Al2CS (No. 164) (carriers: holes) was studied in a model fitted to full electron-phonon transport (PBEsol, on bands fitted to HSE06's), where its peak directionally averaged thermoelectric power factor for holes, predicted by a model fit to full matrix elements equals 9.7 μW/(cm K²).
CdSiP2 (No. 122) was studied in a model fitted to full electron-phonon transport (PBEsol, on bands fitted to HSE06's, with spin-orbit coupling), where its peak directionally averaged thermoelectric power factor for holes, predicted by a model fit to full matrix elements equals 11 μW/(cm K²).